First-principles data

With r2SCAN, we obtain for GaAlN₂ (space group P4/mmm) a unit cell volume of 35.39 Å³ and a number of formula units Z of 1. Calculations on HgAg₂SiS₄ (space group I4̄2m) with r2SCAN yield a unit cell volume of 358.4 Å³ and a number of atoms in the cell of 16. With r2SCAN, we obtain for Cu₁₂ZnGe₃ (space group P4/mmm) a unit cell volume (Z = 1) of 196.0 Å³. Calculations on Mg2NbAg3 (space group P4/mmm) with AM05 yield a unit cell volume of 103.6 Å³, a number of atoms in the cell of 6 and a volume per atom of 17.27 Å³.